Calculated properties

Formula	Symmetry	Functional	Tc (iso. Eliashberg, r2SCAN) [K]
In3SiO6	R-3	isotropic Eliashberg theory in r2SCAN	5.8
HoYRu2B4	No. 31	isotropic Eliashberg theory in r2SCAN	21.8
BaZnSn3	No. 107	isotropic Eliashberg theory in r2SCAN	1.1